According to DFT-PBEsol, TaNbSi2C4 in P3m1, no. 156 ((10-10) biaxial strain, ε = -4.5%) has a lowest optical-branch frequency at the BZ center (negative for an imaginary mode) of 50.32 cm^-1.